Computed values

Within PET-MAD-S 1.6 (machine-learned potential), tetragonal CaGa2SiN4 (I-42m) is found to have a bulk modulus B0 of 160 GPa.
Within GFN1-xTB (tight binding), BeCu2I4 (I-42m) is found to have a bulk modulus B0 of 26 GPa.
hexagonal Lu3PdAl3Ge2 (P-62m) was studied in r2SCAN+rVV10, where its bulk modulus B0 equals 105 GPa.
Within r2SCAN, hexagonal SrCu2Zn3 (P6/mmm) is found to have a bulk modulus B0 of 75 GPa.
monoclinic Sr2SnIrO6 (P21/c) was studied in r2SCAN, where its bulk modulus B0 equals 173 GPa.
Within r2SCAN+D3, MAX-phase chromium aluminium carbide is found to have a bulk modulus B0 of 173 GPa. Measurements on Cr2AlC (P63/mmc) find a bulk modulus of 166 GPa (anvil cell compression).
Within r2SCAN+rVV10, cubic ordered InAs0.75P0.25 (P-43m) is found to have a bulk modulus B0 of 63 GPa.
Within r2SCAN+rVV10, monoclinic C12H11N5O (P21) is found to have a bulk modulus B0 of 15 GPa.
Within PBEsol, rhombohedral Cd3Zn4Te7 (R3m) is found to have a bulk modulus B0 of 45 GPa.
Within PBEsol, tetragonal V2MoZn (P4/nmm) is found to have a bulk modulus B0 of 173 GPa.
Within r2SCAN+U, triclinic Li12Mo5O17 (P-1) is found to have a bulk modulus B0 of 103 GPa.
Within r2SCAN, ScPt6Sb (P4/mmm) is found to have a bulk modulus B0 of 214 GPa.
Within r2SCAN, sillenite-type Bi12TiO20 is found to have a bulk modulus B0 of 61 GPa.
tetragonal SrPdZnSi2 (I-4m2) was studied in r2SCAN, where its bulk modulus B0 equals 92 GPa.
monoclinic Ca7TaSi2N9 (P21/m) was studied in r2SCAN, where its bulk modulus B0 equals 109 GPa.
Within r2SCAN, rhombohedral Y4MgRuCu2 (R-3m) is found to have a bulk modulus B0 of 70 GPa.
Within r2SCAN+U, triclinic Na3CoO3 (P-1) is found to have a bulk modulus B0 of 57 GPa.
Within PET-OMat-S (machine-learned potential), trigonal Ti3Al3Si2C4 (P-3m1) is found to have a bulk modulus B0 of 150 GPa.
tetragonal calcium yttrium aluminate (I4mm) was studied in r2SCAN, where its bulk modulus B0 equals 180 GPa.
orthorhombic Sm2ThS5 (Pnma) was studied in r2SCAN, where its bulk modulus B0 equals 77 GPa.
Within PBEsol, B1 aluminum monophosphide is found to have a bulk modulus B0 of 109 GPa. When AlP (F-43m) is measured, the bulk modulus is 95 GPa.
tetragonal Mg2Co5InB2 (P4/mbm) was studied in r2SCAN, where its bulk modulus B0 equals 143 GPa.
Within r2SCAN, LaAlN2 (I-42d) is found to have a bulk modulus B0 of 140 GPa.
Within r2SCAN, rhombohedral La3YO6 (R-3) is found to have a bulk modulus B0 of 125 GPa.